Computed values

1. BeAl2SiN4 in I-42m: r2SCAN α_e 0.796, electron polaron binding energy 93 meV, electron effective mass including polaronic renormalisation 0.44 m_e, hole Fröhlich parameter α_h 2.01, binding energy of the hole polaron 238 meV, polaronic hole mass 2.3 m_e
2. VTe4O12 in P1: r2SCAN DOS effective mass m_d* of the conduction band 2.5 m_e, N_C (300 K) 9.8e+19 cm⁻³, splitting between the lowest CB and the next like-spin CB 0.32 eV, valence-band density-of-states effective mass 21 m_e, N_V (300 K) 2.4e+21 cm⁻³, energy separation to the next valence band of the same spin 0.81 eV
3. TiInB in P-6m2: PBEsol net magnetic moment μ 0.0 Bohr magnetons per atom
4. ε-Bi2O3, evaluated at temperature T = 300 K: r2SCAN ω at 50% κ_ph accumulation 32 1/cm, ω at 90% κ_ph accumulation 346 1/cm
5. Th2N2S in P-3m1: r2SCAN avg. on-site spring constant k of Th 257 N/m, avg. on-site spring constant k of N 170 N/m, avg. on-site spring constant k of S 89 N/m
6. Sc6RhSe2 in P-62m: r2SCAN unscreened intraband plasma energy 1.93 eV, minimum Drude plasma frequency over polarization directions 1.42 eV, energy of the lowest-lying plasmon 10.06 eV, −ε′/ε″ (633 nm) 0.22, absorptance averaged over the solar spectrum in the opaque limit 46 %, visible light transmittance of a 10 nm film 36 %
7. brownmillerite Ba2In2O5, O vacancy (V_O), 8c position, (x, y, z) = (0.01, 0.75, 0.25), growth chemical potentials minimizing the defect's E_form: r²SCAN with HSE06 band edges (remark: further charges may be stable) defect formation enthalpy with the Fermi energy at midgap -0.36 eV
8. MoP, thin film exposing the (110) face, ca. 8 Å thick: PBEsol length of lattice vector a 4.515 Å, unit-cell parameter b 11.12 Å, avg. NN distance r_NN 2.363 Å, thickness excluding van der Waals radii 6.838 Å